Calculated properties

crystal & space group & functional & hyperbolic bandwidth [eV] & absorptive part ε$_2$ of the interband dielectric function averaged from 800 to 2500 nm \\
\hline
Ca$_2$Ir$_2$InAl$_3$ & Cm & r2SCAN & 0.00 & 27 \\
BaSn$_3$ & R$\bar{3}$m & r2SCAN & 0.00 & 46 \\
Ba$_4$Cu$_3$Au & Pmm2 & r2SCAN & 0.00 & 26 \\
Ca2Pt2In3Ge & Cm & r2SCAN & 0.00 & 29 \\
SrCa$_2$Ag$_3$ & P4/mmm & r2SCAN & 0.00 & 5.4 \\
Rh$_9$IrZn$_2$ & P4/mmm & r2SCAN & 0.00 & 94 \\
CaPdAg & Imma & r2SCAN & 0.00 & 35 \\
La$_3$Pt$_2$In$_3$ & P$\bar{6}$2m & r2SCAN & 0.00 & 43 \\